LaW₂B₆ (Immm, orthorhombic) by r2SCAN → volume-normalised absorption cross-section of a small spherical particle in water over 400–700 nm 18 μm²/μm³, volume-normalised absorption cross-section of a small spherical particle in water over 700–1350 nm 5.0 μm²/μm³
Ca2CoGa3 (P63/mmc) by r2SCAN → fractional change in magnetic moment per fractional change in volume 2.34, bulk modulus 61.8 GPa
Cs₂La₂SSe₃ (P3m1, trigonal), +1.5% biaxial strain parallel to (0001), zero out-of-plane strain by r2SCAN → lowest q = 0 optical phonon frequency ν_opt (minus sign if imaginary) 29.68 1/cm, ⟨ε∞⟩ 4.635, zero-frequency electronic refractive index (directional average) 2.153, birefringence (ne − no) -0.195
Fe₂Al (P3̄m1, trigonal), (0001) face, 12.7-Å-thick slab by r2SCAN → E_vac − EF 3.87 eV
Al4B6O15 (R3), N on O's site, site 9b at 0.15 0.12 0.86, in the growth that favours it most by r2SCAN with HSE06 band edges (remark: further charges may be stable) → formation energy at the VBM for charge state 0 3.31 eV, formation energy at the VBM for charge state -1 6.72 eV
CrNi₄ (I4/m, tetragonal) by HSE12s → V/N 10.4 Å^3/atom
glaserite-type K₃NaMo₂O₈ (P3̄m1, trigonal) by r2SCAN shifted to the HSE06 gap → ordinary-ray index of refraction at a wavelength of 589 nm 1.79, n (E ∥ c, λ = 589 nm) 1.83
Al₃PAsSb (P3m1, trigonal) by PBEsol → lowest q = 0 optical phonon frequency ν_opt (minus sign if imaginary) 51.64 1/cm
W2Al2S5O3 (P1) by HSE06 (remark: doubtful) → theoretical band gap 0.67 eV
RbNa₂LiF₄ (Cmcm, orthorhombic) by HSE06 → theoretical band gap 8.49 eV
TlRe₃Se₄Cl₂ (P1̄, triclinic) by r2SCAN+rVV10 → mean on-site force constant Φii of Tl 20 N/m, mean on-site force constant Φii of Re 511 N/m, mean on-site force constant Φii of Se 172 N/m, mean on-site force constant Φii of Cl 79 N/m
CrFe₂Ni (Cmm2, orthorhombic) by r2SCAN → ωp 4.72 eV, Fermi-surface rms average of vF 3.63 ×10⁵ m/s, figure of merit ρ0λ 9.24 ×10⁻¹⁶ Ω m², minimum plasma frequency 3.71 eV, maximum plasma frequency 5.30 eV, product of resistivity and electron mean free path along the most favourable axis 7.63 ×10⁻¹⁶ Ω m²
La₂IrPd₃Al₄ (P4̄m2, tetragonal) by r2SCAN → density of states at the Fermi level with spin-orbit coupling 0.72 per eV per atom
Fr2KAs (P63/mmc) by r2SCAN+rVV10 → principal EFG component Vzz at the Fr site -9.14 ×10²¹ V/m², quadrupole asymmetry parameter for francium 0.00, principal EFG component Vzz at the K site 4.24 ×10²¹ V/m², quadrupole asymmetry parameter for potassium 0.00, magnitude of the K quadrupole coupling constant 6.18 MHz, highest-frequency K NQR line 3.09 MHz
Mg₄Rh₃Cu (I4/mmm, tetragonal) by r2SCAN → E_f -0.42 eV per atom
CsHgPuSe3 (Cmcm) by r2SCAN+rVV10 → magnetization M 0.83 μB/atom
bromellite (beryllium monoxide) by PBEsol on HSE06 bands+SOC → μn (directional avg., T = 300 K) 453.5 cm²/Vs, in-plane (basal) electron mobility at 300 K 445.6 cm²/Vs, electron mobility μe in the c direction at 300 K 469.3 cm²/Vs, electron mobility along the stress direction at 300 K 445.6 cm²/Vs, electron mobility μe at 300 K averaged over directions normal to the stress axis 457.5 cm²/Vs
Cu(111) in contact with rock salt-type BaO(001) by r2SCAN+rVV10 with HSE06 band edges → n-type barrier height 1.70 eV
Hf₃Zr₂Sn (Cmmm, orthorhombic) by r2SCAN → spectral width of the indefinite-permittivity range 0.00 eV, average interband ε₂ between 800 and 2500 nm 49
Cs₅NiO₄ (Pbca, orthorhombic), temperature: 300 by Boltzmann equation in r2SCAN+U → r2SCAN+U BTE mode-averaged phonon linewidth normalized by frequency at 300 K 8.70 %
BaSi on Si(111), with segregated Ge by r2SCAN → interfacial energy 0.38 J/m^2
LaMnRhSi₂ (I4̄m2, tetragonal) by r2SCAN → Curie-Weiss temperature θCW -201 K
Ba₂NbO₄ (I4/mmm, tetragonal) by r2SCAN → E_f -3.02 eV per atom
I4/mcm W₅Si₃(110)/Ibam Ba₂ZnBi₂(010) interface by r2SCAN+rVV10 (remark: this method failed a lab check: work of separation) → work of separation (WoS) 1.40 J/m^2